{"formula": "Ag2ZnGeSe4", "sg": "I-4", "xc": "r²SCAN", "largest phonon frequency in the Brillouin zone [cm-1]": 274, "frequency of the highest longitudinal optical (LO) mode at the Γ point [cm-1]": 273, "average phonon frequency ⟨ω⟩ [cm-1]": 135, "Debye temperature ΘD based on the mean phonon frequency ⟨ω⟩ [K]": 258, "largest frequency gap in the phonon band structure [cm-1]": 41, "energy of zero-point lattice vibrations [meV per atom]": 25.0}
{"formula": "beryllium phosphide", "sg": "P42/nmc", "xc": "r²SCAN", "largest phonon frequency in the Brillouin zone [cm-1]": 655, "average phonon frequency ⟨ω⟩ [cm-1]": 375, "Debye temperature ΘD based on the mean phonon frequency ⟨ω⟩ [K]": 720, "largest frequency gap in the phonon band structure [cm-1]": 0, "energy of zero-point lattice vibrations [meV per atom]": 69.8, "cv at 298 K [J/g·K]": 1.06}
{"formula": "K2Ca3Si3O10", "sg": "C2/c", "xc": "r²SCAN", "largest phonon frequency in the Brillouin zone [cm-1]": 1091, "frequency of the highest longitudinal optical (LO) mode at the Γ point [cm-1]": 1091, "average phonon frequency ⟨ω⟩ [cm-1]": 407, "Debye temperature ΘD based on the mean phonon frequency ⟨ω⟩ [K]": 781, "largest frequency gap in the phonon band structure [cm-1]": 164, "energy of zero-point lattice vibrations [meV per atom]": 75.8}
{"formula": "HgCdS2", "sg": "I-42d", "xc": "r²SCAN+rVV10", "largest phonon frequency in the Brillouin zone [cm-1]": 297, "frequency of the highest longitudinal optical (LO) mode at the Γ point [cm-1]": 294, "average phonon frequency ⟨ω⟩ [cm-1]": 162, "Debye temperature ΘD based on the mean phonon frequency ⟨ω⟩ [K]": 310, "largest frequency gap in the phonon band structure [cm-1]": 76, "energy of zero-point lattice vibrations [meV per atom]": 30.1}
{"formula": "AgHg2PO4", "sg": "Pbam", "xc": "r²SCAN", "largest phonon frequency in the Brillouin zone [cm-1]": 1070, "frequency of the highest longitudinal optical (LO) mode at the Γ point [cm-1]": 1066, "average phonon frequency ⟨ω⟩ [cm-1]": 347, "Debye temperature ΘD based on the mean phonon frequency ⟨ω⟩ [K]": 665, "largest frequency gap in the phonon band structure [cm-1]": 305, "energy of zero-point lattice vibrations [meV per atom]": 64.5}
{"formula": "Y3ZrO6", "sg": "R-3", "xc": "r²SCAN", "remark": "has imaginary modes; may be too low, without LO-TO splitting", "largest phonon frequency in the Brillouin zone [cm-1]": 703}
{"formula": "Zn2SeS", "sg": "P-4m2", "xc": "r²SCAN", "largest phonon frequency in the Brillouin zone [cm-1]": 322, "frequency of the highest longitudinal optical (LO) mode at the Γ point [cm-1]": 321, "average phonon frequency ⟨ω⟩ [cm-1]": 183, "Debye temperature ΘD based on the mean phonon frequency ⟨ω⟩ [K]": 351, "largest frequency gap in the phonon band structure [cm-1]": 29, "energy of zero-point lattice vibrations [meV per atom]": 34.0}
{"formula": "Li3TaO4", "sg": "P2/c", "xc": "r²SCAN", "largest phonon frequency in the Brillouin zone [cm-1]": 830, "frequency of the highest longitudinal optical (LO) mode at the Γ point [cm-1]": 830, "average phonon frequency ⟨ω⟩ [cm-1]": 378, "Debye temperature ΘD based on the mean phonon frequency ⟨ω⟩ [K]": 725, "largest frequency gap in the phonon band structure [cm-1]": 14, "energy of zero-point lattice vibrations [meV per atom]": 70.3}